Computed values

Crystal	Space group	System	Theory	Remark	Result	experiment
CrAsSe	P2_13	-	r2SCAN+SOC	-	orbital moment per Cr atom (M ∥ a) -0.014 μB	-
omega-phase Ti	-	-	MS-PBEl	-	calculated E_g 0.00 eV	Ti (hexagonal): band gap 0 eV (a metal, no gap)
SbSeCl	C2/m	ε_biax = +1% in the (100) plane	rVV10	-	minimum optical phonon frequency ω_min at the Γ point (imaginary modes negative) 43.43 cm-1	-
glassy Si35.1Ba5.7O25.4N33.7	-	-	r2SCAN	a learned potential made the glass	dielectric constant κ (static) 8.616	-
Dy2S3	Pnma	at 300 K	r2SCAN	-	lattice contribution to the thermal conductivity 2.5 W m⁻¹ K⁻¹; isotopically pure κ_ph 2.5 W m⁻¹ K⁻¹; lattice thermal conductivity at a grain size of 100 nm 1.9 W m⁻¹ K⁻¹; lattice component of thermal diffusivity 1.4 mm²/s; C_V/V 1.79 MJ/(m³ K); heat-capacity-weighted mean anharmonic linewidth relative to frequency (%) 2.2	-
CaYMnZrO6	Cc	-	r2SCAN	-	density 5.10 g/cm³; energy relative to competing phases 44 meV/atom; cohesive energy per atom 6.49 eV/atom	-
K4YPu3O12	P-1	-	r2SCAN+U	-	electron occupation of the 3p subshell per potassium atom 6.0; DOS-weighted average of E − E_VBM over occupied K 3p states -12.34 eV; electron occupation of the 4d subshell per yttrium atom 1.1; DOS-weighted average of E − E_VBM over occupied Y 4d states -3.18 eV; electron occupation of the 6d subshell per plutonium atom 1.6; DOS-weighted average of E − E_VBM over occupied Pu 6d states -3.48 eV	-
Mg14NiMnO16	Pmmm	-	r2SCAN+U	-	bandgap pressure coefficient α_P -7.7 meV/GPa; calculated ∂E_g/∂(ln V) 1.30 eV; log-log slope of magnetic moment versus volume 0.09; bulk modulus B 169 GPa	-
K2CuCo2(SH)S3	Aem2	-	r2SCAN	-	magnetization M 0.00 μB per atom	-
SrIrGa3	I4mm	-	r2SCAN	-	spectral width of the indefinite-permittivity range 0.00 eV; ⟨ε_2^inter⟩ (800–2500 nm) 41	-
AgNpBr6	C2/m	-	r2SCAN+rVV10	-	Ag–Br nearest-neighbor distance 2.65 angstrom; Np–Br nearest-neighbor distance 2.68 angstrom	-
Ba2RhIr3Sb4	P-4m2	-	r2SCAN	-	main component V_zz of the EFG tensor at Ba 2.26 ×10²¹ V/m²; asymmetry parameter of the electric field gradient at Ba 0.65; unsigned quadrupole coupling constant (QCC) of Ba 12.9 MHz; highest Ba NQR frequency 6.89 MHz; asymmetry parameter of the electric field gradient at Rh 0.00	-